DFT results

* ZrNiCuAl [P-6m2]: EAM (force field) unit cell volume (Z = 2) 124.0 Å³, volume per atom 15.50 Å³
* CdMgSSe [P3m1]: vdW-DF-cx unit cell volume 103.2 Å³, number of formula units Z 1
* AsCd2Cl [R3m]: PET-OMAD-S (machine-learned potential) unit cell volume (hexagonal axes, 12 atoms) 348.1 Å³
* AgCuBi2O2S2 [P-4m2]: rev-vdW-DF2 unit cell volume (8 atoms) 135.9 Å³
* Ni4TaZn [F-43m]: DFT-r2SCAN unit cell volume (Z = 4) 288.0 Å³
* AlBe4NO4 [R-3m]: r2SCANh unit cell volume (hexagonal axes) 216.3 Å³, number of formula units Z 3
* BiHf2SbZn2 [Imma]: r2SCAN+D3(BJ) unit cell volume (24 atoms) 509.2 Å³, volume per atom 21.22 Å³
* As2Ga6P3Sb [P3m1]: GFN1-xTB (tight binding) unit cell volume 287.9 Å³, number of formula units Z 1, volume per atom 24.00 Å³
* Cd4Se5TeZn2 [Cm]: DFT-HSE06 unit cell volume (24 atoms) 671.2 Å³
* Ga2Mg4N [I41/amd]: DFT-r2SCAN unit cell volume (Z = 4) 451.4 Å³, volume per atom 16.12 Å³
* MgN6Zr4 [C2/m]: DFT-r2SCAN unit cell volume (22 atoms) 281.6 Å³
* Al3As4In2Sb [Cm]: SOGGA unit cell volume (20 atoms) 515.8 Å³, volume per atom 25.79 Å³
* Br5Cd4Cl3 [Pm]: PET-OMAD-S+D3(BJ) (machine-learned potential) unit cell volume 307.0 Å³, number of formula units Z 1
* FLa8O31PdTa7 [P1]: r2SCANh unit cell volume 653.3 Å³, number of formula units Z 1
* AgO2Sc [I41/amd]: MACE-MPA-0+D3(BJ) (machine-learned potential) unit cell volume (Z = 4) 199.3 Å³
* SY2 [P63mc]: r2SCAN+SOC unit cell volume (Z = 2) 156.9 Å³
* CoF9Pb2Rb3 [P-3m1]: r2SCAN+U unit cell volume 283.2 Å³, number of formula units Z 1, volume per atom 18.88 Å³
* CsCuO4V [P31c]: PBE+U unit cell volume 269.6 Å³, number of atoms in the cell 14
* Ga2In3Te5 [C2/m]: DFT-r2SCAN unit cell volume 567.8 Å³, number of atoms in the cell 20
* K2NaBrF2 [P4/mmm]: DFT-r2SCAN unit cell volume 127.3 Å³, number of formula units Z 1, volume per atom 21.22 Å³
* Ba2SnSb2 [Immm]: r2SCAN+rVV10 unit cell volume (10 atoms) 356.7 Å³
* HfGe2 [Cmcm]: PET-MAD-S 1.6 (machine-learned potential) unit cell volume (Z = 4) 213.0 Å³, volume per atom 17.75 Å³
* MgNiO6Ti2 [R-3]: r2SCAN+U unit cell volume (hexagonal axes, 60 atoms) 611.4 Å³
* BrInSe [P3m1]: r2SCAN+D3(BJ) unit cell volume (Z = 1) 85.00 Å³
* Cs2Zn3SnP4 [Ibam]: r2SCAN+rVV10 unit cell volume 997.6 Å³, number of atoms in the cell 40
* TiCo4Ga [F-43m]: DFT (LDA) (remark: doubtful) unit cell volume 268.2 Å³, number of atoms in the cell 24
* CaCN2 [R-3m]: DFT-PBEsol unit cell volume (hexagonal axes) 171.0 Å³, number of atoms in the cell 12
* Br3IK2 [R-3m]: DFT-r2SCAN unit cell volume (hexagonal axes) 770.0 Å³, number of formula units Z 3
* HfK2S3 [C2/c]: DFT-r2SCAN unit cell volume 1204 Å³, number of formula units Z 8
* BaCuTe2S4 [I-42m]: DFT-r2SCAN unit cell volume 392.8 Å³, number of atoms in the cell 16
* CNTi2 [I41/amd]: PET-OMat-S (machine-learned potential) unit cell volume 158.3 Å³, number of formula units Z 4
* C5Si4Zr [I-4]: DFT-HSE06 unit cell volume 226.7 Å³, number of atoms in the cell 20, volume per atom 11.34 Å³